Computed values

Crystal; Symmetry; Method; Result
HfTiO4; #65; SevenNet-0 (machine-learned potential); "unit cell volume 140.6 Å³; number of atoms in the cell 12; volume per atom 11.72 Å³"
SnSi6C; #156; GFN1-xTB (tight binding); conventional cell volume (8 atoms) 157.9 Å³
LiPt2Be; P4/mmm; r2SCAN; cell volume (4 atoms) 46.52 Å³
Ta2Nb3C5; C2/m; PBEsol; "conventional cell volume (20 atoms) 219.7 Å³; volume per atom 10.99 Å³"
Zr2GeO6; C2/c; r2SCAN+rVV10; "cell volume V 772.6 Å³; number of formula units Z 8"
RbMnPuCl6; #163; r2SCAN+U; unit-cell volume (Z = 2) 591.8 Å³
Ti4C3; #12; r2SCAN; "volume of the conventional unit cell 161.4 Å³; number of atoms in the cell 14; volume per atom 11.53 Å³"
SnGe2SeTe2; P3m1; MACE-MPA-0 (machine-learned potential); unit cell volume (Z = 1) 171.9 Å³